[an independent-particle absorption spectrum (r²SCAN+rVV10, shifted to HSE06's gap)] CuInBr4 in P-42c: electronic contribution to the relative permittivity at the independent-particle level = 3.93, independent-particle birefringence Δn in the long-wavelength limit = 0.033, n(0) (IPA) = 1.98, spread of the absorption onset energy E_onset between polarisations = 0.05 eV, computed absorption onset relative to the band gap = 0.05 eV